Within DFT-r2SCAN, CsCu2MoBr8 (space group C2/m) is found to have a Curie transition temperature of 198 K, a T_MF of 324 K, an asymptotic Curie temperature of -106 K and a magnon energy bandwidth of 200 meV.
Ba3FeO9Sn2 (space group P-3m1, trigonal) was studied in DFT-r2SCAN, where its Curie transition temperature equals 266 K, its T_MF equals 426 K, its asymptotic Curie temperature equals 426 K and its magnon energy bandwidth equals 84 meV.
Within DFT-r2SCAN, ClNiO3Sr2 (space group P4/nmm, tetragonal) is found to have a Curie transition temperature of 217 K, a T_MF of 337 K, an asymptotic Curie temperature of 337 K and a magnon energy bandwidth of 261 meV.
O6Rh2Sb (space group P4_2/mnm, tetragonal) was studied in DFT-r2SCAN, where its Curie transition temperature equals 89 K, its T_MF equals 154 K, its asymptotic Curie temperature equals 154 K and its magnon energy bandwidth equals 394 meV.
NiO3Y (space group R-3c, rhombohedral) was studied in DFT-r2SCAN, where its Curie transition temperature equals 457 K, its T_MF equals 729 K, its asymptotic Curie temperature equals 729 K and its magnon energy bandwidth equals 951 meV.
Within r2SCAN+U, InMnO6W (space group P4_2nm, tetragonal) is found to have a Curie transition temperature of 28 K, a T_MF of 44 K, an asymptotic Curie temperature of 44 K, a magnon energy bandwidth of 14 meV, a spin stiffness D of 15 meV Å² and a magnetic exchange stiffness (A_ex) of 0.23 pJ/m.
Within DFT-r2SCAN, SrAlF6 (space group Fm-3m) is found to have a Curie transition temperature of 58 K, a T_MF of 152 K, an asymptotic Curie temperature of 152 K and a magnon energy bandwidth of 661 meV.
Within r2SCAN+U, O2V (space group I4/m, tetragonal) is found to have a Curie transition temperature of 105 K, a T_MF of 150 K, an asymptotic Curie temperature of 150 K, a magnon energy bandwidth of 117 meV, a spin stiffness D of 120 meV Å² and a magnetic exchange stiffness (A_ex) of 1.3 pJ/m. As measured, O2V (rutile, P42/mnm) has a Curie-Weiss temperature of -720 K (magnetic susceptibility).
Within DFT-r2SCAN, Al2MnV3 (space group P4mm, tetragonal) is found to have a Curie transition temperature of 1610 K, a T_MF of 3100 K, an asymptotic Curie temperature of -2330 K and a magnon energy bandwidth of 847 meV.
CoSiY2 (space group Amm2, orthorhombic) was studied in DFT-r2SCAN, where its Curie transition temperature equals 344 K, its T_MF equals 523 K, its asymptotic Curie temperature equals 523 K and its magnon energy bandwidth equals 570 meV.
Cl5Gd2 (space group P2_1/m, monoclinic) was studied in r2SCAN+rVV10, where its Curie transition temperature equals 49 K, its T_MF equals 232 K, its asymptotic Curie temperature equals 232 K and its magnon energy bandwidth equals 30 meV.
Within DFT-r2SCAN, Sr2RuNbO6 (space group I4/m) is found to have a Curie transition temperature of 328 K, a T_MF of 423 K, an asymptotic Curie temperature of 423 K and a magnon energy bandwidth of 335 meV.
CuV2Se4 (space group Pm) was studied in DFT-r2SCAN, where its Curie transition temperature equals 410 K, its T_MF equals 729 K, its asymptotic Curie temperature equals 725 K and its magnon energy bandwidth equals 441 meV.
Within DFT-r2SCAN, Fr3Mn2O8 (space group R-3m, rhombohedral) is found to have a Curie transition temperature of 42 K, a T_MF of 57 K, an asymptotic Curie temperature of 57 K and a magnon energy bandwidth of 95 meV.
Within DFT-r2SCAN, Cr2Na2S6Sb (space group C2/m, monoclinic) is found to have a Curie transition temperature of 519 K, a T_MF of 908 K, an asymptotic Curie temperature of 908 K, a magnon energy bandwidth of 286 meV, a spin stiffness D of 193 meV Å² and a magnetic exchange stiffness (A_ex) of 1.7 pJ/m.